Within r²SCAN, LaCu2O4 (C2/c, no. 15) (remark: the magnetic order is undecided) is found to have a max. atomic moment of 0.56 μ_B, a saturation magnetisation μ_0M_s of 0.00 T and an energy of the lowest non-ferromagnetic order relative to the ferromagnetic state of -1 meV per magnetic atom. Within r2SCAN+U, Na2Ni3O5 (P-1, no. 2) (remark: the magnetic order is undecided) is found to have a max. atomic moment of 1.49 μ_B and an energy of the lowest non-ferromagnetic order relative to the ferromagnetic state of -1 meV per magnetic atom. AuBr2 (C2/m, no. 12) was studied in r2SCAN+rVV10, where its max. atomic moment equals 0.34 μ_B, its saturation magnetisation μ_0M_s equals 0.00 T, its abs(P(EF)) equals 0.00 % and its energy of the lowest non-ferromagnetic order relative to the ferromagnetic state equals -16 meV per magnetic atom. MnF2 (Pca21, no. 29) was studied in r2SCAN+U, where its max. atomic moment equals 4.25 μ_B, its saturation magnetisation μ_0M_s equals 0.00 T and its energy of the lowest non-ferromagnetic order relative to the ferromagnetic state equals -11 meV per magnetic atom. Measurements on MnF2 (rutile, P42/mnm) find an ordered moment of 4.98 μB (for Mn, extrapolated to 0 K). Mn4O5(OH)3 (Cm, no. 8) was studied in r2SCAN+U, where its max. atomic moment equals 3.38 μ_B, its saturation magnetisation μ_0M_s equals 1.35 T and its energy of the lowest non-ferromagnetic order relative to the ferromagnetic state equals 10 meV per magnetic atom. CaOs2O6 (P42/mnm, no. 136) was studied in r²SCAN, where its max. atomic moment equals 0.89 μ_B, its saturation magnetisation μ_0M_s equals 0.00 T and its energy of the lowest non-ferromagnetic order relative to the ferromagnetic state equals -109 meV per magnetic atom. TiMnAuP (P4/nmm, no. 129) was studied in r2SCAN+rVV10 (remark: the magnetic order is undecided), where its max. atomic moment equals 2.02 μ_B, its saturation magnetisation μ_0M_s equals 0.00 T, its abs(P(EF)) equals 0.00 % and its energy of the lowest non-ferromagnetic order relative to the ferromagnetic state equals 0.0 meV per magnetic atom. Within r²SCAN, Mn6NiGaN2 (Fm-3m, no. 225) is found to have a max. atomic moment of 3.08 μ_B, a saturation magnetisation μ_0M_s of 2.04 T, an abs(P(EF)) of 28 % and an energy of the lowest non-ferromagnetic order relative to the ferromagnetic state of 27 meV per magnetic atom. BiMoO4 (Pna21, no. 33) was studied in HSE, where its max. atomic moment equals 0.45 μ_B and its saturation magnetisation μ_0M_s equals 0.14 T. Within r2SCAN+rVV10, MoGa31Sn7Sb16AsTe8 (Cm, no. 8) is found to have a max. atomic moment of 2.25 μ_B, a saturation magnetisation μ_0M_s of 0.00 T and an energy of the lowest non-ferromagnetic order relative to the ferromagnetic state of -4 meV per magnetic atom. Within r²SCAN, Ag3CdFe3F14 (R-3m, no. 166) (remark: the magnetic order is undecided) is found to have a max. atomic moment of 3.99 μ_B, a saturation magnetisation μ_0M_s of 0.19 T and an energy of the lowest non-ferromagnetic order relative to the ferromagnetic state of -75 meV per magnetic atom. Na2NiSnO4 (P2/m, no. 10) was studied in r2SCAN+U, where its max. atomic moment equals 1.70 μ_B, its saturation magnetisation μ_0M_s equals 0.00 T and its energy of the lowest non-ferromagnetic order relative to the ferromagnetic state equals -3 meV per magnetic atom. HfMn4Ni15 (P4/mmm, no. 123) was studied in r²SCAN (remark: the magnetic order is undecided), where its max. atomic moment equals 3.61 μ_B, its saturation magnetisation μ_0M_s equals 1.13 T, its abs(P(EF)) equals 38 % and its energy of the lowest non-ferromagnetic order relative to the ferromagnetic state equals 3 meV per magnetic atom. FeCo2Ga4 (P4/mmm) was studied in r²SCAN, where its max. atomic moment equals 2.12 μ_B, its saturation magnetisation μ_0M_s equals 0.02 T and its abs(P(EF)) equals 2 %. Within GGA-PBEsol, Cu7NiAl8S16 (P-4m2, no. 115) (remark: the magnetic order is undecided) is found to have a max. atomic moment of 0.76 μ_B, a saturation magnetisation μ_0M_s of 0.02 T, an abs(P(EF)) of 75 % and an energy of the lowest non-ferromagnetic order relative to the ferromagnetic state of 0.0 meV per magnetic atom. Within r²SCAN, NdMn4Al8 (I4/mmm) (remark: 4f moments left out) is found to have a max. atomic moment of 2.87 μ_B, a saturation magnetisation μ_0M_s of 0.00 T, an abs(P(EF)) of 0.00 % and an energy of the lowest non-ferromagnetic order relative to the ferromagnetic state of -8 meV per magnetic atom.